Compound & Symmetry & Theory & Remark & Result \\
\hline
Al₄GaFe₇ & P-3m1 & DFT-r2SCAN & - & magnetic moment 16.75 μB per formula unit \\
KNaNiF4 & P4/mmm & DFT-r2SCAN & - & total spin moment 0.00 μB per formula unit \\
ScLiS₂ & R-3m & DFT-HSE06 & - & total magnetization per formula unit 0.00 Bohr magnetons \\
Ga₇InO₁₂ & P-1 & r²SCANh & - & net moment per formula unit 0.00 μB \\
Fe₅Mn₃Nb₈ & Pm-3m & DFT-HSE06 & another spin order may be lower & net magnetic moment 9.92 μB/formula unit \\
Bi₄RuI₂ & I4/m & r²SCAN+rVV10 & - & magnetic moment 0.00 μB per formula unit \\
Pb₂K₃Cl₈ & P-1 & r²SCAN+rVV10 & - & magnetic moment per formula unit 0.00 μB \\
AlCu₃O₆ & C2/m & DFT-r2SCAN & - & total magnetic moment per formula unit 0.00 μB \\
GaNi₂ & P6₃/mmc & DFT-PBE & - & total spin moment 0.00 μB/formula unit \\
GaCoNa₂O₄ & R-3m & r²SCAN+U & - & total spin moment 0.00 μB/formula unit \\
Sn₂Ga₂Nb₆KSb₄ & P6/mmm & r²SCAN+rVV10 & - & magnetic moment 0.00 μB/formula unit \\
FeRuBi₂O₆ & P4/mmm & DFT (LDA) & another spin order may be lower & total magnetic moment 5.22 μB per formula unit \\
Ba3UO6 & P21/c & DFT-r2SCAN & - & magnetic moment 0.00 μB per formula unit \\
Sn₈Cd₇HfSb₈As₈ & P1 & r²SCAN+rVV10 & - & magnetic moment per formula unit 0.00 μB \\
Ca8MgCd3As4Te6 & Pm & r²SCAN+rVV10 & - & magnetic moment per formula unit 0.00 μB \\
ZnPtMn₃ & P2₁2₁2₁ & DFT-r2SCAN & - & net magnetic moment 0.00 μB per formula unit \\
B20 MnSi & P213 & DFT-PBEsol & - & total magnetization per formula unit 0.92 Bohr magnetons \\
RuAgOS & R3m & DFT-PBE & another spin order may be lower & total magnetic moment 1.03 μB per formula unit \\
C15 Ni₂Pu & Fd-3m & PBEsol+SOC & doubtful: the run may have ended in a false, metastable or unconverged electronic or spin state & total magnetization per formula unit 0.01 Bohr magnetons \\
Mn2GeCl6 & P-31m & rev-vdW-DF2 & another spin order may be lower & total magnetic moment per formula unit 10.00 μB \\
Ni₂PtFe & I-4m2 & mTASK & - & magnetic moment per formula unit 5.31 μB \\
Zr2CrCo3 & R-3m & DFT-r2SCAN & - & net moment per formula unit 4.99 μB \\
spinel cobalt chromite & Fd-3m & DFT (LDA) & - & magnetic moment 2.98 μB/formula unit \\
VMnS₄ & C2/m & r²SCAN+rVV10 & - & magnetic moment per formula unit 4.00 μB \\